Simulation summary

## SrZnP (C2/m, monoclinic)
PBEsol results
unit cell volume: 274.3 Å³
number of formula units Z: 4
volume per atom: 22.86 Å³